Calculated properties

Sc₃RhB₂ (Pbcm) by DFT (PBEsol) => unit cell volume (72 atoms) 1055 Å³
perovskite YTiO3 (Pnma) by vdW-DF3-opt2 => unit cell volume 228.8 Å³, number of atoms in the cell 20, volume per atom 11.44 Å³
NbOCl₂ (C2/m) by DFT (PBE) => unit cell volume 386.1 Å³, number of atoms in the cell 16
ZrTiGe₂ (Pmma) by DFT (PBE) => unit cell volume 144.4 Å³, number of formula units Z 2, volume per atom 18.04 Å³
Cu₃AuIn₅Sn₃ (Cm) by SevenNet-0 (machine-learned potential) => unit cell volume 549.6 Å³, number of atoms in the cell 24, volume per atom 22.90 Å³
LuIrF6 (R-3) by B3LYP+SOC => unit cell volume (hexagonal axes) 424.3 Å³, number of atoms in the cell 24, volume per atom 17.68 Å³
Pb₄Cd₂TeSSe₄ (C2) by r2SCAN meta-GGA => unit cell volume 668.2 Å³, number of formula units Z 2
orthorhombic WTe₂ by PBE+D3(BJ) => unit cell volume (12 atoms) 296.6 Å³, volume per atom 24.72 Å³
Mn₄H₅ (P4̄2m) by DFT (PBE) => unit cell volume (Z = 1) 68.40 Å³, volume per atom 7.600 Å³
KSi₃As₃ (Pbam) by r2SCAN meta-GGA => unit cell volume (Z = 4) 715.7 Å³
rhombohedral BaTiO₃ by r2SCAN meta-GGA => unit cell volume (hexagonal axes) 195.4 Å³, number of atoms in the cell 15
HgZn₄Te₅ (I4̄) by r2SCAN meta-GGA => unit cell volume (20 atoms) 595.6 Å³
CrRuPd6 (P4/mmm) by HSE03 (remark: doubtful) => unit cell volume (Z = 1) 119.9 Å³, volume per atom 14.98 Å³
NbW₅Ta₂ (I4/mmm) by DFT-LDA => unit cell volume 256.7 Å³, number of atoms in the cell 16
Sr₂ZnGa₃ (Pmm2) by r2SCAN meta-GGA => unit cell volume 154.1 Å³, number of formula units Z 1
CuMgAuO2 (P4/mmm) by r2SCAN meta-GGA => unit cell volume (Z = 2) 122.7 Å³